First-principles data

Calculations on the lead chromium oxide PbCrO3 in Pm-3m with r2SCAN+U yield an average Bader volume per Pb atom of 17.5 Å3, an average Bader volume per Cr atom of 6.8 Å3 and an average Bader volume per O atom of 11.0 Å3.

With r2SCAN+rVV10, we obtain for Tl2TeI2Br4 in I4/m an average Bader volume per Tl atom of 32.6 Å3, an average Bader volume per Te atom of 20.4 Å3, an average Bader volume per I atom of 43.2 Å3 and an average Bader volume per Br atom of 34.9 Å3.

Calculations on La3Pt2Ga9 in Immm with r2SCAN yield an average Bader volume per La atom of 21.8 Å3, an average Bader volume per Pt atom of 23.9 Å3 and an average Bader volume per Ga atom of 18.4 Å3.

Calculations on CeTiAsO2 in Cmcm with r2SCAN yield an average Bader volume per Ce atom of 16.9 Å3, an average Bader volume per Ti atom of 9.0 Å3, an average Bader volume per As atom of 25.9 Å3 and an average Bader volume per O atom of 12.3 Å3.

With r2SCAN, we obtain for the titanium vanadium tin nitride Ti3VSn2N2 in P3m1 an average Bader volume per Ti atom of 9.9 Å3, an average Bader volume per V atom of 10.2 Å3, an average Bader volume per Sn atom of 25.2 Å3 and an average Bader volume per N atom of 11.7 Å3.

Calculations on B2TeO6 in P21/c with r2SCAN yield an average Bader volume per B atom of 1.7 Å3, an average Bader volume per Te atom of 8.5 Å3 and an average Bader volume per O atom of 16.9 Å3.

With r2SCAN, we obtain for YNiIn in P-62m an average Bader volume per Y atom of 15.9 Å3, an average Bader volume per Ni atom of 20.3 Å3 and an average Bader volume per In atom of 23.8 Å3.

Calculations on the strontium gallium nitride Sr3GaN3 in P63/m with r2SCAN yield an average Bader volume per Sr atom of 19.5 Å3, an average Bader volume per Ga atom of 14.7 Å3 and an average Bader volume per N atom of 20.4 Å3.

With r2SCAN, we obtain for Sr5RhAu2 in C2/c an average Bader volume per Sr atom of 24.8 Å3, an average Bader volume per Rh atom of 45.8 Å3 and an average Bader volume per Au atom of 51.2 Å3.

With r2SCAN, we obtain for Nb15Mo intermetallic in Cmmm an average Bader volume per Nb atom of 17.7 Å3 and an average Bader volume per Mo atom of 19.7 Å3.

Calculations on the manganese iridium telluride Mn2IrTe6 in P-31m with r2SCAN+rVV10 yield an average Bader volume per Mn atom of 12.5 Å3, an average Bader volume per Ir atom of 20.1 Å3 and an average Bader volume per Te atom of 31.2 Å3.

Calculations on BaPtBi2 intermetallic in Cmmm with r2SCAN+rVV10 yield an average Bader volume per Ba atom of 27.9 Å3, an average Bader volume per Pt atom of 28.1 Å3 and an average Bader volume per Bi atom of 33.3 Å3.

Calculations on tetragonal zircon BiVO4 in I41/amd with r2SCAN yield an average Bader volume per Bi atom of 16.2 Å3, an average Bader volume per V atom of 7.6 Å3 and an average Bader volume per O atom of 15.5 Å3.

Calculations on Ti2AgAl intermetallic in P4/mmm with r2SCAN yield an average Bader volume per Ti atom of 12.7 Å3, an average Bader volume per Ag atom of 21.4 Å3 and an average Bader volume per Al atom of 19.5 Å3.

With r2SCAN, we obtain for the chromium nitride CrN in I41md an average Bader volume per Cr atom of 7.7 Å3 and an average Bader volume per N atom of 8.8 Å3.

Calculations on the nickel zinc antimonide Ni3Zn2Sb in P-3m1 with r2SCAN yield an average Bader volume per Ni atom of 12.2 Å3, an average Bader volume per Zn atom of 11.6 Å3 and an average Bader volume per Sb atom of 17.8 Å3.